formula & symmetry & case & method & remark & result \\
\hline
MgAsS₃ & C2/m & - & r2SCAN+rVV10 & - & constant-volume heat capacity at 50 K 22.5 J/(mol K); constant-volume heat capacity at 100 K 59.5 J/(mol K); constant-volume heat capacity at 200 K 97.0 J/(mol K); constant-volume heat capacity at 298 K 110.5 J/(mol K); constant-volume heat capacity at 600 K 121.0 J/(mol K); constant-volume heat capacity at 1000 K 123.5 J/(mol K) \\
Ba2PdF6 & Cmce & - & r²SCAN & - & phonon entropy Sph(50 K) 36.0 J/(mol K); phonon entropy Sph(100 K) 98.1 J/(mol K); phonon entropy Sph(200 K) 205.2 J/(mol K); phonon entropy Sph(298 K) 281.7 J/(mol K); phonon entropy Sph(600 K) 429.3 J/(mol K); phonon entropy Sph(1000 K) 541.8 J/(mol K) \\
FeP2S4 & C2/m & - & PBEsol+DMFT & - & electronic specific heat coefficient Cel/T 9.632 mJ/(mol K²) \\
Rh₂IrPt & R3̄m & - & r²SCAN & - & energy above the convex hull 21 meV per atom; atomization energy per atom 5.95 eV/atom; DOS at EF 1.23 per eV per atom; unrenormalized Sommerfeld coefficient γ0 11.56 mJ/(mol K²); crystallographic density Dx 17.29 g cm⁻³; formation enthalpy with spin-orbit coupling -0.036 eV/atom \\
RhPd₄Zn₅ & P4/mmm & +3% axial strain in the [001] direction & PBEsol+DMFT & - & electronic specific heat coefficient Cel/T 9.44 mJ/(mol K²) \\
ScZrAu₂ & P4/mmm & - & r²SCAN & - & energy above the convex hull 68 meV per atom; atomization energy per atom 4.80 eV/atom; DOS at EF 0.93 per eV per atom; unrenormalized Sommerfeld coefficient γ0 8.72 mJ/(mol K²); crystallographic density Dx 11.16 g cm⁻³; formation enthalpy with spin-orbit coupling -0.696 eV/atom \\
Sr3Ge5 & Fdd2 & - & r²SCAN & - & energy above the convex hull 31 meV per atom; atomization energy per atom 3.68 eV/atom; DOS at EF 0.19 per eV per atom; unrenormalized Sommerfeld coefficient γ0 3.60 mJ/(mol K²); crystallographic density Dx 4.81 g cm⁻³ \\
Hf₂NbIn & P4/mmm & - & r²SCAN & - & energy above the convex hull 0.0 meV per atom; atomization energy per atom 5.57 eV/atom; DOS at EF 0.83 per eV per atom; unrenormalized Sommerfeld coefficient γ0 7.80 mJ/(mol K²); crystallographic density Dx 11.22 g cm⁻³; formation enthalpy with spin-orbit coupling -0.186 eV/atom \\
Pt₅ZnGe & P4/mmm & - & r²SCAN & - & energy above the convex hull 16 meV per atom; atomization energy per atom 5.20 eV/atom; DOS at EF 0.61 per eV per atom; unrenormalized Sommerfeld coefficient γ0 10.08 mJ/(mol K²); crystallographic density Dx 16.91 g cm⁻³; formation enthalpy with spin-orbit coupling -0.344 eV/atom \\
Mg₃PdO₂(BO₃)₂ & C2/m & - & r²SCAN & - & constant-volume heat capacity at 50 K 13 J/(mol K); constant-volume heat capacity at 100 K 62 J/(mol K); constant-volume heat capacity at 200 K 162 J/(mol K); constant-volume heat capacity at 298 K 224 J/(mol K); constant-volume heat capacity at 600 K 301 J/(mol K); constant-volume heat capacity at 1000 K 329 J/(mol K) \\
Ca₆Pd₃Au & P2₁/m & - & r²SCAN & - & energy above the convex hull 78 meV per atom; atomization energy per atom 3.40 eV/atom; DOS at EF 0.53 per eV per atom; unrenormalized Sommerfeld coefficient γ0 12.4 mJ/(mol K²); crystallographic density Dx 4.57 g cm⁻³; formation enthalpy with spin-orbit coupling -0.574 eV/atom \\
TaNi2Ru & P4/mmm & - & r²SCAN & - & energy above the convex hull 0.0 meV per atom; atomization energy per atom 6.21 eV/atom; DOS at EF 0.64 per eV per atom; unrenormalized Sommerfeld coefficient γ0 6.08 mJ/(mol K²); crystallographic density Dx 12.87 g cm⁻³; formation enthalpy with spin-orbit coupling -0.324 eV/atom \\
MgCu₆Al₆ & Immm & - & r²SCAN & - & energy above the convex hull 23 meV per atom; atomization energy per atom 3.81 eV/atom; DOS at EF 0.28 per eV per atom; unrenormalized Sommerfeld coefficient γ0 8.6 mJ/(mol K²); crystallographic density Dx 5.22 g cm⁻³ \\
PdGeS & Pca2₁ & - & r²SCAN & - & constant-volume heat capacity at 50 K 12.9 J/(mol K); constant-volume heat capacity at 100 K 37.8 J/(mol K); constant-volume heat capacity at 200 K 60.9 J/(mol K); constant-volume heat capacity at 298 K 67.8 J/(mol K); constant-volume heat capacity at 600 K 72.9 J/(mol K); constant-volume heat capacity at 1000 K 74.1 J/(mol K) \\
VW2 & I4/mmm & (001) surface, 9.2 Å film & PBEsol+DMFT & - & electronic specific heat coefficient Cel/T 12.270 mJ/(mol K²) \\
CuAu₅Ge & C2/c & - & r²SCAN & - & energy above the convex hull 89 meV per atom; atomization energy per atom 3.49 eV/atom; DOS at EF 0.30 per eV per atom; unrenormalized Sommerfeld coefficient γ0 5.04 mJ/(mol K²); crystallographic density Dx 15.23 g cm⁻³; formation enthalpy with spin-orbit coupling 0.069 eV/atom \\
MgRhSi2 & Cmcm & - & r²SCAN & - & energy above the convex hull 40 meV per atom; atomization energy per atom 4.64 eV/atom; DOS at EF 0.28 per eV per atom; unrenormalized Sommerfeld coefficient γ0 2.64 mJ/(mol K²); crystallographic density Dx 5.04 g cm⁻³ \\
Sr₂Cu₂O₅ & Pbam & - & PBEsol+DMFT & - & electronic specific heat coefficient Cel/T 3.303 mJ/(mol K²) \\
TiTa2W3 & P2/m & - & PBEsol+DMFT & - & electronic specific heat coefficient Cel/T 14.298 mJ/(mol K²) \\
Fe₈Co & I4/mmm & - & r²SCAN & - & phonon entropy Sph(50 K) 9.0 J/(mol K); phonon entropy Sph(100 K) 51.3 J/(mol K); phonon entropy Sph(200 K) 153.0 J/(mol K); phonon entropy Sph(298 K) 229.5 J/(mol K); phonon entropy Sph(600 K) 378.9 J/(mol K); phonon entropy Sph(1000 K) 491.4 J/(mol K) \\
a-Te₀.₅₆S₀.₃₁As₀.₁₃ & - & - & r2SCAN+rVV10 & a learned potential made the glass & vibrational entropy at 300 K 5.30 k_B per atom; ZPE 25.2 meV per atom \\
HfPdGe & Pnma & - & r²SCAN & - & direction-averaged CLTE at 300 K 9.323 10⁻⁶/K; macroscopic Grüneisen parameter at 300 K 2.025; Cp(300 K) 72.30 J/(mol K); third-law entropy at 298.15 K 104.76 J/(mol K) \\
Y₂CoO₅ & Pnma & - & r2SCAN+U & - & energy above the convex hull 87 meV per atom; DOS at EF 0.11 per eV per atom; unrenormalized Sommerfeld coefficient γ0 2.08 mJ/(mol K²); crystallographic density Dx 5.02 g cm⁻³ \\
RbKAgF₆ & Cm & - & r²SCAN & - & phonon entropy Sph(50 K) 37.8 J/(mol K); phonon entropy Sph(100 K) 104.4 J/(mol K); phonon entropy Sph(200 K) 211.5 J/(mol K); phonon entropy Sph(298 K) 287.1 J/(mol K); phonon entropy Sph(600 K) 433.8 J/(mol K); phonon entropy Sph(1000 K) 546.3 J/(mol K) \\
V₁₃Fe₃ & Amm2 & - & r²SCAN & - & energy above the convex hull 19 meV per atom; atomization energy per atom 4.72 eV/atom; DOS at EF 0.93 per eV per atom; unrenormalized Sommerfeld coefficient γ0 34.9 mJ/(mol K²); crystallographic density Dx 6.79 g cm⁻³ \\
Cu₃Au₂Be₂ & C2/m & - & r²SCAN & - & energy above the convex hull 6 meV per atom; atomization energy per atom 3.83 eV/atom; DOS at EF 0.24 per eV per atom; unrenormalized Sommerfeld coefficient γ0 3.92 mJ/(mol K²); crystallographic density Dx 11.74 g cm⁻³; formation enthalpy with spin-orbit coupling -0.113 eV/atom \\
In₃O₃(PO₄) & R3m & - & r²SCAN & - & phonon entropy Sph(50 K) 30 J/(mol K); phonon entropy Sph(100 K) 80 J/(mol K); phonon entropy Sph(200 K) 168 J/(mol K); phonon entropy Sph(298 K) 240 J/(mol K); phonon entropy Sph(600 K) 397 J/(mol K); phonon entropy Sph(1000 K) 527 J/(mol K) \\
Rb2PO3F & Pnma & - & r²SCAN & - & constant-volume heat capacity at 50 K 59.5 J/(mol K); constant-volume heat capacity at 100 K 89.6 J/(mol K); constant-volume heat capacity at 200 K 116.2 J/(mol K); constant-volume heat capacity at 298 K 133.0 J/(mol K); constant-volume heat capacity at 600 K 157.5 J/(mol K); constant-volume heat capacity at 1000 K 167.3 J/(mol K) \\
Cr₃Se₃S & Cm & - & r²SCAN & - & phonon entropy Sph(50 K) 16.1 J/(mol K); phonon entropy Sph(100 K) 63.7 J/(mol K); phonon entropy Sph(200 K) 151.9 J/(mol K); phonon entropy Sph(298 K) 214.2 J/(mol K); phonon entropy Sph(600 K) 331.8 J/(mol K); phonon entropy Sph(1000 K) 420.0 J/(mol K) \\
Cr₆C₃N & C2/m & - & r²SCAN & - & energy above the convex hull 66 meV per atom; atomization energy per atom 4.97 eV/atom; DOS at EF 0.49 per eV per atom; unrenormalized Sommerfeld coefficient γ0 11.6 mJ/(mol K²); crystallographic density Dx 6.42 g cm⁻³ \\
Nb₁₄MoGa & P4/mmm & - & r²SCAN & - & energy above the convex hull 39 meV per atom; atomization energy per atom 6.21 eV/atom; DOS at EF 1.15 per eV per atom; unrenormalized Sommerfeld coefficient γ0 43.4 mJ/(mol K²); crystallographic density Dx 8.60 g cm⁻³ \\
Y4Co3Cu & Pmm2 & - & r²SCAN & - & energy above the convex hull 54 meV per atom; atomization energy per atom 4.41 eV/atom; DOS at EF 0.56 per eV per atom; unrenormalized Sommerfeld coefficient γ0 10.64 mJ/(mol K²); crystallographic density Dx 5.87 g cm⁻³ \\